DFT results

Task: estimate the r²SCAN result for cubic InAg6Mg (Fm-3m).
Answer: mass per unit volume 9.11 g/cm³, energy above the lowest-energy combination of other phases 9 meV/atom, cohesive energy per atom 2.75 eV per atom and density of states at the Fermi energy 0.29 per eV per atom

Task: estimate the GGA-PBEsol result for monoclinic Ga6SbBi5 (Cm) (ε_[010] = -1.5%, uniaxial) (remark: doubtful).
Answer: density of states N(E) averaged over approximately EF ± 0.4 eV 0.093 states/eV per atom and energy difference ΔE with respect to the unstrained lattice 1.434 meV/atom